Calculated properties

Calculations on tetragonal GaRh4Ir2Mo (P4/mmm) with HSE06 yield a volume of the unit cell of 110.5 Å³, a number of formula units Z of 1 and a volume per atom of 13.82 Å³.
With r2SCAN, we obtain for orthorhombic Ir3NbTa2 (Imma) a volume of the unit cell of 382.3 Å³, a number of atoms in the cell of 24 and a volume per atom of 15.93 Å³.
With PBE+SOC, we obtain for B1 HfC a volume of the unit cell of 100.3 Å³ and a number of formula units Z of 4.
With r2SCAN, we obtain for tetragonal Pb8S3Se4Te (P4/mmm) a volume of the unit cell of 467.0 Å³ and a number of formula units Z of 1.
Calculations on tetragonal Au5Cr (P4/mmm) with r2SCAN (remark: not the ground state) yield a volume of the unit cell of 103.6 Å³ and a number of formula units Z of 1.
With PBE, we obtain for ZnO a volume of the unit cell (4 atoms) of 49.65 Å³.
With PBE, we obtain for trigonal FeLiSTe (P3m1) a volume of the unit cell of 81.25 Å³ and a number of atoms in the cell of 4.
With r2SCAN, we obtain for hexagonal CrN2 (P63/mmc) a volume of the unit cell (Z = 2) of 46.68 Å³.
With MACE-MPA-0 (machine-learned potential), we obtain for L12 GaFe3 a volume of the unit cell of 49.04 Å³ and a number of formula units Z of 1.
With r2SCAN, we obtain for Y5W2O12 (C2/m) a volume of the unit cell of 502.4 Å³ and a number of formula units Z of 2.
Calculations on trigonal InMgTlCl6 (P312) with optB88-vdW yield a volume of the unit cell (9 atoms) of 256.0 Å³.
With r2SCAN, we obtain for monoclinic WTaKO6 (Cm) a volume of the unit cell (18 atoms) of 242.5 Å³.
Calculations on AlGeS2 (R-3m) with OFR2 yield a volume of the unit cell (hexagonal axes) of 233.7 Å³ and a number of formula units Z of 3.
With r2SCAN, we obtain for monoclinic Zr5N6 (C2/m) a volume of the unit cell (22 atoms) of 283.6 Å³.
With AM05, we obtain for cubic InCuPdTi (F-43m) a volume of the unit cell of 246.4 Å³ and a number of formula units Z of 4.
Calculations on triclinic ZnCu3O4 (P-1) with r2SCAN yield a volume of the unit cell (8 atoms) of 80.88 Å³.
Calculations on tetragonal Ga2Sc4N (I4/mmm) with PBEsol yield a volume of the unit cell (Z = 2) of 254.4 Å³.
Calculations on orthorhombic PdIrHf (Cmcm) with HSE06 yield a volume of the unit cell of 201.9 Å³ and a number of formula units Z of 4.
With PBE, we obtain for Cd4Te3Se (P-43m) a volume of the unit cell of 276.6 Å³ and a number of atoms in the cell of 8.
With r2SCAN, we obtain for tetragonal AlGaZrGe (I-4m2) a volume of the unit cell (8 atoms) of 137.1 Å³.
Calculations on AlCoNiCu (Pmmm) with HSEsol (remark: doubtful) yield a volume of the unit cell of 46.22 Å³ and a number of atoms in the cell of 4.
With PET-OMat-S (machine-learned potential), we obtain for orthorhombic PdGe2 (Cmce) a volume of the unit cell (Z = 8) of 430.7 Å³.
Calculations on alpha-GaAgO2 with revPBE+D3 yield a volume of the unit cell (hexagonal axes, Z = 3) of 145.7 Å³.
Calculations on CaMg2Sb2 (P-3m1) with vdW-DF2 yield a volume of the unit cell (5 atoms) of 151.6 Å³.